When K4Sc3RuO8 [R-3m] is calculated with r²SCAN, the energy above hull is 45 meV/atom, the cohesive energy is 5.34 eV/atom and the density is 4.04 g/cm³.
When O vacancy in C20H14O2 [P-1] (in equilibrium with the phases into which the crystal would decompose) is calculated with r2SCAN+rVV10 with HSE06 band edges, the formation energy with Fermi level in mid gap is 1.97 eV.
We ran r²SCAN on Hg₄SSeTe₂ [I-42m] and found that its formation energy is -0.20 eV/atom.
We ran r²SCAN on a neutral Hf vacancy in HfZr3O8 [I-42m] (Hf-rich) (remark: ends as O on Hf's site beside a vacancy of O) and found that its unrelaxed formation energy is 18.39 eV and its change of net moment is 2 μB.
When SrCuZn₂ [R3m] is calculated with r²SCAN (remark: metallic, and in good metals electrons carry most of the heat), the bulk over shear modulus is 2.27, the longitudinal sound speed is 3.91 km/s, the transverse sound speed is 2.06 km/s, the mean sound speed is 2.31 km/s, the Debye temperature is 246 K and the minimum lattice thermal conductivity is 0.58 W/(m K).
We ran r²SCAN on CePdGa [Pnma] and found that its states at the Fermi level per eV per atom of its element (Ce 5d) is 0.51, its states at the Fermi level per eV per atom of its element (Ce 4f) is 0.76, its states at the Fermi level per eV per atom of its element (Pd 4d) is 0.11, its states at the Fermi level per eV per atom of its element (Ga 4s) is 0.036 and its states at the Fermi level per eV per atom of its element (Ga 4p) is 0.43.
We ran r2SCAN+rVV10 on Ba₅Bi₂O₂ [C2/m] and found that its electron mass (at 23° from [101]) is 0.51 m_e, its electron mass (at 8° from [10−1]) is 1.0 m_e and its electron mass (along b) is 4.5 m_e.
When CaLaLuO₂F₄ [P3m1] is calculated with r2SCAN+U, scaled to measurement, the energy of Mn²⁺'s emission from r2SCAN+U is 2.42 eV.
When V₂O₃F₃ [P1] is calculated with r2SCAN+U shifted to the HSE06 gap, the onset of direct absorption at 1 per μm is 2.95 eV, the theoretical onset above band gap is 0.02 eV, the onset of direct absorption at 10 per μm is 3.03 eV, the direct absorption at 589 nm is 0.00 per μm and the efficiency of an ideal solar cell 0.5 μm thick by direct absorption is 5.1 %.
We ran r2SCAN with HSE06 band edges on an In substitutional on Cd in Cu₂CdSnSe₂S₂ [C2] (defect formation energy minimized over growth conditions) and found that its formation energy with Fermi level at valence band top (charge +1) is -0.33 eV and its formation energy with Fermi level at valence band top (charge 0) is 0.52 eV.
We ran r²SCAN on a neutral Ca vacancy (12-fold site) in Li₄Ca₃Si₂N₆ [C2/m] (supercell of 30 atoms) and found that its mean outward shift of the defect site's first shell of neighbours is -0.003 Å and its largest shift of a host atom is 0.268 Å.
We ran r2SCAN+SOC on a neutral Cu vacancy in La₂AuCu₂ [P4/mbm] (supercell of 30 atoms) and found that its density of states within about 0.4 eV of the Fermi level is 0.760 states/eV per atom.
When NiRh2 [Immm] is calculated with MS2, the density of states within about 0.2 eV of the Fermi level is 1.519 states/eV per atom and the mean Fermi velocity is 2.880 10⁵ m/s.
We ran r2SCAN+rVV10 on BaSnS₃ [C2/c] and found that its gap slope with pressure is -24.6 meV/GPa, its theoretical gap slope with log volume is 1.06 eV, its theoretical least direct gap slope with log volume is 0.25 eV and its hydrostatic bulk modulus is 43.1 GPa.
When WMo₅Rh₆ [Cmmm] is calculated with r²SCAN, the states at the Fermi level is 0.47 per eV per atom.
We ran HSE06 on a Pt substitutional on Ga in a-Ga₂O₃ (remark: this method missed its lab check; a learned potential made the glass) and found that its standard deviation over sites of the vertical level above valence band (charge 0 to +1) is 0.31 eV, its standard deviation over sites of the vertical level above valence band (charge -1 to 0) is 0.30 eV, its standard deviation over sites of the vertical level above valence band (charge -2 to -1) is 0.71 eV and its standard deviation over sites of the vertical level above valence band (charge -3 to -2) is 0.70 eV.
We ran r2SCAN+rVV10 with HSE06 band edges on a S substitutional on Cl in In₂Ta₃Cl₉ [C2/m] (4g (0, 0.27, 0), in the defect's most favourable growth limit) (remark: further charges may be stable) and found that its formation energy with Fermi level in mid gap is -0.09 eV.
We ran r²SCAN on Ba₅Ca₂Nb₃O₁₅ [I4/m] and found that its formation energy is -3.14 eV/atom.
When RbNbCl₆ [C2/m] (fixed RbVCl₆ cell) is calculated with vdW-DF-C09, the theoretical band gap is 1.67 eV.
When Sr₂Sb₂O₅ [Pnma] is calculated with r²SCAN, the distance to the next valence band is 0.00 eV.
When a random alloy of (In₀.₃₇₅La₀.₆₂₅)₂O₃ [Ia-3] is calculated with r²SCAN (remark: The cell didn't keep the structure that is given, since its atoms moved up to 0.9 Å from their sites, so its values are those of a distorted form), the mean lengths of the given structures bonds (In–O) is 2.27 Å and the mean lengths of the given structures bonds (La–O) is 2.43 Å.
When W4VB6 [Cmmm] is calculated with PET-MAD-S 1.6 (machine-learned potential), the formation energy is -0.49 eV/atom.
We ran r²SCAN on LaNiGe₂ [Cmmm] and found that its reflectance (450 nm) is 41 %, its reflectance (550 nm) is 51 %, its reflectance (633 nm) is 54 % and its reflectance (650 nm) is 54 %.
When ScIrPtIn [I-4m2] is calculated with r²SCAN, the electrons per atom (filled shells, Sc 3d) is 1.8, the band centre from the Fermi level (filled shells, Sc 3d) is -2.91 eV, the electrons per atom (filled shells, Ir 5d) is 8.2, the band centre from the Fermi level (filled shells, Ir 5d) is -2.61 eV, the electrons per atom (filled shells, Pt 5d) is 9.0 and the band centre from the Fermi level (filled shells, Pt 5d) is -3.77 eV.
We ran r²SCAN on Cs₈Hg₇RhH₈F₄₈ [Cm] (remark: the magnetic order is undecided) and found that its magnetic moment is 0.03 μB/atom.
We ran HSE06 on RbAgNpTe₃ [Cmcm] and found that its theoretical band gap is 1.29 eV.
When Ca₈Zn₃CoSi₈O₂₈ [P-4] is calculated with r2SCAN+U, the elastic constant (C16) is -0.2 GPa.
When MgOs₂O₆ [P4₂/mnm] is calculated with r²SCAN (remark: With all its spins parallel, the crystal lies 145 meV per spin above this order in r2SCAN, which is far less than in the model. So its spins don't follow the model, and none of these values can be relied on), the mean spins with what they induce (Os) is 2 μB.
When La₆CTe₅ [C2/m] is calculated with r2SCAN+rVV10, the mean interband ε2 from 800 to 2500 nm is 7.9.
When BaSrSiO4 [P212121] is calculated with r²SCAN, the electron density of states mass is 0.54 m_e, the effective density of conduction states at 300 K is 9.9e+18 per cm³, the distance to the next conduction band is 0.07 eV, the hole mass is 4.6 m_e, the hole density of states mass is 5.6 m_e and the effective density of valence states at 300 K is 3.3e+20 per cm³.
We ran HSE06 on CaSc₂HfO₆ [R-3] and found that its formation energy is -3.54 eV/atom.
When ScOF [Pbca] is calculated with HSE06, the theoretical band gap is 6.53 eV.